{"formula": "TiZr2Mg2", "sg": "I4/mmm, No. 139", "xc": "DFT-r2SCAN", "elastic constant (C11) [GPa]": 148, "elastic constant (C12) [GPa]": 24.1, "elastic constant (C13) [GPa]": 40.1, "elastic constant (C33) [GPa]": 105, "elastic constant (C44) [GPa]": 54.1, "elastic constant (C66) [GPa]": 17.4}
{"formula": "Ir8MgSc3", "sg": "P3m1, No. 156", "xc": "DFT-r2SCAN", "nearest neighbours (Ir–Ir) [Å]": 2.52, "nearest neighbours (Sc–Ir) [Å]": 2.96, "nearest neighbours (Mg–Ir) [Å]": 3.01}
{"formula": "ZnHg3CdSe5", "sg": "Imm2, No. 44", "case": "at 8 gigapascals", "xc": "Stillinger-Weber (force field)", "lowest optical phonon at the zone centre (negative if imaginary) [cm⁻¹]": 41.02}
{"formula": "YBiS3", "sg": "P21/m", "case": "electrons", "xc": "HSE06 + spin-orbit coupling", "Seebeck coefficient at 900 K (doping 1e+18 per cm³) [μV/K]": -699, "Seebeck coefficient at 900 K (doping 1e+19 per cm³) [μV/K]": -501, "Seebeck coefficient at 900 K (doping 1e+20 per cm³) [μV/K]": -304, "Seebeck coefficient at 900 K (doping 1e+21 per cm³) [μV/K]": -113}
{"formula": "crystalline TaTiN2/a-Al2O3 interface, with 2 O/nm² at the interface", "xc": "DFT-r2SCAN", "remark": "a learned potential made the glass", "work function of the parted electrode [eV]": 4.442, "unrelaxed work of separation [J/m²]": 2.607}
{"formula": "C6H16AuBF4N4", "sg": "C2/c, No. 15", "xc": "DFT-HSE06", "calculated least direct gap [eV]": 2.87, "calculated band gap with spin-orbit coupling [eV]": 2.73, "calculated least direct gap with spin-orbit coupling [eV]": 2.73}
{"formula": "NpAcSrN4", "sg": "I4mm, No. 107", "xc": "DFT-r2SCAN", "mean Bader charge (Sr) [e]": 1.53, "mean Bader charge (Ac) [e]": 2.08, "mean Bader charge (Np) [e]": 2.37, "mean Bader charge (N) [e]": -1.50}
{"formula": "Sc4SiC2Sb", "sg": "P-6m2, No. 187", "xc": "DFT-r2SCAN", "absorption of a small sphere in water (400 to 700 nm) [μm²/μm³]": 19, "absorption of a small sphere in water (700 to 1350 nm) [μm²/μm³]": 4.9}
{"formula": "FeCH3PO3·H2O", "sg": "P21", "xc": "r2SCAN+rVV10", "remark": "without LO-TO splitting", "highest zone-center phonon frequency [cm⁻¹]": 3648}
{"formula": "Zr0.51Al0.28Si0.21 glass", "xc": "DFT-r2SCAN", "remark": "a learned potential made the glass", "density [g/cm³]": 5.178, "mean coordination": 11.693, "mean bond length [Å]": 2.998, "formation energy [eV/atom]": -0.489}
{"formula": "BaSr3S4", "sg": "P4/mmm", "xc": "r2SCAN+rVV10", "bulk modulus [GPa]": 52}
{"formula": "InSbTe3", "sg": "R3m", "xc": "G0W0 from r2SCAN", "electrons' onset of fast impact ionisation by G0W0 [eV]": 2.63, "calculated band gap by G0W0, as the ionisation rates use it [eV]": 0.28, "holes' onset of fast impact ionisation by G0W0 [eV]": 2.2, "lifetime of electrons 15 eV above the conduction bottom by G0W0 [fs]": 0.46}